Computed values

Calculations on MgZr2Cu6 (space group P6/mmm) with r2SCAN (remark: metallic, and in good metals electrons carry most of the heat) yield a Pugh's ratio B/G of 2.98, a P-wave velocity V_P of 4.69 km s⁻¹, a transverse wave speed c_T of 2.26 km s⁻¹, an average sound speed v_avg of 2.54 km s⁻¹, a Debye temperature of 307 K and a minimal lattice thermal conductivity (k_min) of 0.85 W/m-K.
With r²SCAN+U, we obtain for WMo2O6 (space group P42/mnm) a Pugh's ratio B/G of 2.79, a P-wave velocity V_P of 6.65 km s⁻¹, a transverse wave speed c_T of 3.27 km s⁻¹, an average sound speed v_avg of 3.67 km s⁻¹, a Debye temperature of 480 K and a minimal lattice thermal conductivity (k_min) of 1.4 W/m-K.
With r²SCAN+U, we obtain for MgFeTeO6 (space group #149) a Pugh's ratio B/G of 2.04, a P-wave velocity V_P of 6.32 km s⁻¹, a transverse wave speed c_T of 3.44 km s⁻¹, an average sound speed v_avg of 3.84 km s⁻¹, a Debye temperature of 513 K and a minimal lattice thermal conductivity (k_min) of 1.5 W/m-K.
With r²SCAN+rVV10, we obtain for C7H20ClO2PSi2 (space group P-1) a Pugh's ratio B/G of 2.12, a P-wave velocity V_P of 3.12 km s⁻¹, a transverse wave speed c_T of 1.68 km s⁻¹, an average sound speed v_avg of 1.88 km s⁻¹, a Debye temperature of 262 K and a minimal lattice thermal conductivity (k_min) of 0.79 W/m-K.